Simulation summary

Calculations on CuNaO2 (space group Cmcm, #63) (temperature: 300) with Boltzmann equation in r2SCAN+U yield an average lattice thermal conductivity at room temperature from the Boltzmann transport equation with r2SCAN+U of 14.92 W/(m·K), a r2SCAN+U phonon thermal conductivity at room temperature in the direction of poorest heat conduction of 5.01 W/(m·K), a κ_lat anisotropy (most conductive over least conductive direction) at room temperature calculated with r2SCAN+U of 6.6, a r2SCAN+U average phonon linewidth-to-frequency ratio at room temperature of 2.0 % and a κ_C/(κ_P + κ_C) at room temperature (r2SCAN+U phonon BTE) of 2.02 %.